Calculated properties

## BaAgCu3Se3 in Cmcm, element: Cu
PBEsol, harmonic results
one-dimensional root mean square displacement of copper atoms at 298 K (PBEsol): 0.148 Å

## CsLa₂CuTeS₃ in Cmcm, element: Cu
PBEsol, harmonic results
one-dimensional root mean square displacement of copper atoms at 298 K (PBEsol): 0.139 Å